First-principles data

IrSF in P3m1 was studied in r2SCAN+D3(BJ), where its volume of the conventional unit cell equals 45.95 Å³ and its number of formula units Z equals 1.

In2AlGaSe4 in I-42m was studied in PET-MAD-S 1.6 (machine-learned potential), where its unit cell volume equals 419.3 Å³ and its number of formula units Z equals 2.